Computed values

Sc₃Ru₂Zn (space group P4/mmm, #123) by DFT (PBEsol) => ρ0λ within the basal plane 8.652 10⁻¹⁶ Ω m², bulk resistivity × MFP, c direction 9.606 10⁻¹⁶ Ω m², ν_VRH 0.313, polycrystalline longitudinal sound velocity 5.270 km s⁻¹, transverse wave speed cT in a polycrystalline solid 2.748 km s⁻¹, elastic-constant Debye temperature TD 358.6 K
NbWRhAl (space group P4mm, #99) by DFT (PBEsol) => ρ0λ within the basal plane 9.120 10⁻¹⁶ Ω m², bulk resistivity × MFP, c direction 17.32 10⁻¹⁶ Ω m²
SrPdIrGe₂ (space group I4̄m2, #119) by DFT (PBEsol) => ρ0λ within the basal plane 13.36 10⁻¹⁶ Ω m², bulk resistivity × MFP, c direction 16.23 10⁻¹⁶ Ω m², ν_VRH 0.322, polycrystalline longitudinal sound velocity 3.836 km s⁻¹, transverse wave speed cT in a polycrystalline solid 1.967 km s⁻¹, elastic-constant Debye temperature TD 246.1 K